First-principles data

We ran r2SCAN+rVV10 on Cs2GdHoSe4 [No. 164] and found that its M_tot (excl. Ho 4f) is 0.00 μB per formula unit.